Computed values

We ran LDA on Co1 Sc2 (I4/mcm) and found that its cell volume is 205.4 Å³ and its number of atoms in the cell is 12. We ran r2SCAN+rVV10 on Mn1 Pd1 Pt4 (C2/m) (remark: not the ground state) and found that its cell volume V (Z = 2) is 178.9 Å³ and its volume per atom is 14.91 Å³. When Nb1 Ru1 (P4/nmm) is calculated with GGA-PBEsol, the unit cell volume (Z = 2) is 62.62 Å³ and the volume per atom is 15.66 Å³. When As1 Cd1 Na1 (Pnma) is calculated with r²SCAN, the volume of the conventional unit cell (Z = 4) is 271.9 Å³. We ran SevenNet-l3i5 (machine-learned potential) on Si2 V1 (Fddd) and found that its unit cell volume is 305.9 Å³ and its number of formula units Z is 8. When Al2 Hf1 (Fd-3m) is calculated with r²SCAN, the cell volume V is 410.6 Å³ and the number of formula units Z is 8. When Eu2 H6 Zn1 (P-3m1) is calculated with r²SCAN, the conventional cell volume (9 atoms) is 95.43 Å³. When Hf4Ga2S (C2/m) is calculated with PET-OMat-S (machine-learned potential), the unit cell volume (Z = 2) is 264.3 Å³. When Ga1 Mg3 Sn2 (C2/c) is calculated with r²SCAN, the conventional cell volume (Z = 4) is 528.2 Å³. When KLiMg2Bi2 (P4mm) is calculated with GGA-PBEsol, the unit-cell volume is 185.6 Å³ and the number of atoms in the cell is 6. We ran GGA-PBEsol on Cd2 S3 Se3 Zn4 (P3m1) and found that its unit cell volume (12 atoms) is 270.6 Å³. We ran r²SCAN on Ca3 In4 Pt4 (I-43m) and found that its volume of the unit cell (22 atoms) is 533.9 Å³ and its volume per atom is 24.27 Å³. We ran r²SCAN on C1 Ga1 V3 (Cmcm) and found that its conventional cell volume is 239.8 Å³ and its number of atoms in the cell is 20. When Cl3 I3 K2 Te1 (R3m) is calculated with GGA-PBEsol, the unit cell volume (hexagonal axes, 27 atoms) is 1008 Å³ and the volume per atom is 37.34 Å³. We ran GGA-PBEsol on Ca2 Rh1 (Pnma) and found that its conventional cell volume (Z = 4) is 290.2 Å³ and its volume per atom is 24.18 Å³. When LaAuAlGa5 (P4mm) is calculated with r²SCAN, the cell volume is 158.8 Å³ and the number of atoms in the cell is 8. When Ga1 H6 K1 Sr1 (F-43m) is calculated with r2SCAN+rVV10, the conventional cell volume (36 atoms) is 434.2 Å³. We ran TPSSh on Fe1 Ge2 (P42/mnm) and found that its conventional cell volume is 95.05 Å³ and its number of atoms in the cell is 6. When La4Hf2O (I4/mmm) is calculated with MACE-MPA-0 (machine-learned potential), the unit cell volume (Z = 2) is 405.2 Å³. We ran GGA-PBE on LaCu2Sn2 (P4/nmm) and found that its volume of the conventional unit cell (10 atoms) is 219.3 Å³. We ran r²SCAN on K1 P1 Sn1 (P63/mmc) and found that its unit cell volume (6 atoms) is 189.6 Å³ and its volume per atom is 31.60 Å³. We ran rev-vdW-DF2 on Ge2 Se1 Sn1 Te2 (P3m1) and found that its unit cell volume (Z = 1) is 165.6 Å³ and its volume per atom is 27.60 Å³. We ran r²SCAN on Ag2 As1 Ni2 O6 (C2/m) and found that its cell volume is 269.3 Å³, its number of formula units Z is 2 and its volume per atom is 12.24 Å³. When As1 Pd5 Sb1 (P4/mmm) is calculated with r²SCAN, the conventional cell volume (7 atoms) is 114.9 Å³. We ran GGA-PBE on Hf2 S1 Se4 Sn2 Te3 (P1) and found that its volume of the conventional unit cell (12 atoms) is 446.0 Å³ and its volume per atom is 37.17 Å³. We ran PET-OMat-S (machine-learned potential) on Al3 Ge2 (P4/mbm) and found that its conventional cell volume (Z = 2) is 182.2 Å³ and its volume per atom is 18.22 Å³. We ran r²SCAN on As2 Ga2 Se1 Sn1 (R3m) and found that its unit cell volume (hexagonal axes) is 442.3 Å³, its number of formula units Z is 3 and its volume per atom is 24.57 Å³. When B1 TaC is calculated with PET-OMat-S (machine-learned potential), the unit-cell volume (Z = 4) is 89.76 Å³. When Mn2 Sn1 V1 (Fm-3m) is calculated with GGA-PBEsol, the volume of the unit cell is 209.6 Å³, the number of atoms in the cell is 16 and the volume per atom is 13.10 Å³. We ran GGA-PBEsol on Al1 Ir2 Ta1 (P4/mmm) and found that its unit cell volume is 57.94 Å³, its number of formula units Z is 1 and its volume per atom is 14.48 Å³. When C3BrN (P21/m) is calculated with HSE06+D3, the unit cell volume is 204.1 Å³ and the number of atoms in the cell is 10. We ran LDA on Ag2 Cd1 Si1 Te4 (I-42m) and found that its unit cell volume is 481.9 Å³ and its number of formula units Z is 2.